Computed values

Within PBEsol, LaSrF<sub>5</sub> (No. 123) is found to have a unit-cell volume (7 atoms) of 98.81 Å³ and a volume per atom of 14.12 Å³.
Within r2SCAN, SnNi<sub>2</sub>Hf<sub>2</sub> (No. 136) is found to have a unit-cell volume of 332.2 Å³, a number of atoms in the cell of 20 and a volume per atom of 16.61 Å³.